First-principles data

## D022 TiAl3, vanadium substitutional on titanium, substitution level 1/9
DFT-r2SCAN results
near-Fermi-level density of states (DOS, window half-width ≈ 0.4 eV): 0.405 states/eV per atom

## Y2ScAs2 in No. 127, neutral missing yttrium atom (v_Y), supercell size: 30 atoms
HLE17 results
near-Fermi-level density of states (DOS, window half-width ≈ 0.4 eV): 0.754 states/eV per atom

## Mg2NbRh4In in No. 123
DFT-HSE06 results
near-Fermi-level density of states (DOS, window half-width ≈ 0.4 eV): 0.223 states/eV per atom

## Al2InP3 in No. 182
TM results
near-Fermi-level density of states (DOS, window half-width ≈ 0.4 eV): 0.292 states/eV per atom

## Pt2Al3 in P-3m1, Sn substituting for Al (11-fold site), 1 in 27
DFT-HSE06 results
near-Fermi-level density of states (DOS, window half-width ≈ 0.4 eV): 0.157 states/eV per atom

## HfSnPt2Se8 in No. 2, tantalum substitutional on tin (Ta_Sn), substitution level 1/4
rVV10 results
near-Fermi-level density of states (DOS, window half-width ≈ 0.4 eV): 0.236 states/eV per atom

## Pt8AgAu in No. 10
DFT-PBEsol results
near-Fermi-level density of states (DOS, window half-width ≈ 0.4 eV): 1.215 states/eV per atom
Voigt–Reuss–Hill shear modulus: 62.17 GPa
E_VRH: 172.4 GPa
maximum phonon frequency at Γ (simulation cell): 210.0 cm⁻¹
mixing energy relative to Pt4Ag and Pt4Au in the R-3m structure: -5.932 meV per atom
Hill-averaged Poisson ratio: 0.387

## Ba3MgZn2Cu6 in No. 12
DFT-r2SCAN results
remark: doubtful
near-Fermi-level density of states (DOS, window half-width ≈ 0.4 eV): 0.496 states/eV per atom

## Pd2Ni4ZnCd5 in No. 139, at 1.5 gigapascals
DFT-r2SCAN results
near-Fermi-level density of states (DOS, window half-width ≈ 0.4 eV): 0.390 states/eV per atom

## V3Fe2 in C2/m
DFT-HSE06 results
near-Fermi-level density of states (DOS, window half-width ≈ 0.4 eV): 0.584 states/eV per atom

## La2Zn3Hg3Si2 in No. 5
r²SCAN+SOC results
near-Fermi-level density of states (DOS, window half-width ≈ 0.4 eV): 0.270 states/eV per atom
mixing energy relative to LaZn3Si and LaHg3Si in the I4mm structure: -19.27 meV per atom

## Cu2HgSnSe3Te in No. 8, neutral tin-on-mercury antisite (Sn_Hg), supercell size: 32 atoms
OFR2 results
near-Fermi-level density of states (DOS, window half-width ≈ 0.4 eV): 0.146 states/eV per atom